Compound, Symmetry, Theory, Result
Br₆KRbZr, P3̄1c, r²SCAN+rVV10, field gradient Vzz (Rb) 1.59 ×10²¹ V/m²; field gradient's asymmetry (Rb) 0.00; quadrupole coupling size (Rb) 5.13 MHz; highest NQR line (Rb) 2.56 MHz; field gradient Vzz (K) 0.85 ×10²¹ V/m²; field gradient's asymmetry (K) 0.00
GeNdPd₂, Pnma, r²SCAN, field gradient Vzz (Pd) -6.78 ×10²¹ V/m²; field gradient's asymmetry (Pd) 0.70; quadrupole coupling size (Pd) 108 MHz; highest NQR line (Pd) 30.1 MHz; field gradient Vzz (Ge) 5.06 ×10²¹ V/m²; field gradient's asymmetry (Ge) 0.93
Mn₈Nb₃Ti, Cm, r²SCAN, field gradient Vzz (Ti) -1.65 ×10²¹ V/m²; field gradient's asymmetry (Ti) 0.93; quadrupole coupling size (Ti) 9.83 MHz; highest NQR line (Ti) 1.91 MHz
BiZnInF6, P312, r²SCAN, field gradient Vzz (Bi) 13.6 ×10²¹ V/m²; field gradient's asymmetry (Bi) 0.00; quadrupole coupling size (Bi) 139 MHz; highest NQR line (Bi) 23.1 MHz; field gradient Vzz (Zn) 0.79 ×10²¹ V/m²; field gradient's asymmetry (Zn) 0.00